Within r2SCAN, cubic Tl2CoPuCe6 in Fm-3m is found to have an average atomic basin volume of cerium from Bader analysis of 24.1 Å³, an average atomic basin volume of plutonium from Bader analysis of 19.9 Å³, an average atomic basin volume of cobalt from Bader analysis of 20.2 Å³ and an average atomic basin volume of thallium from Bader analysis of 40.2 Å³. monoclinic LaBaAs2S6 in P2_1/c was studied in r2SCAN+rVV10, where its average atomic basin volume of barium from Bader analysis equals 25.6 Å³, its average atomic basin volume of lanthanum from Bader analysis equals 20.2 Å³, its average atomic basin volume of arsenic from Bader analysis equals 19.4 Å³ and its average atomic basin volume of sulfur from Bader analysis equals 26.9 Å³.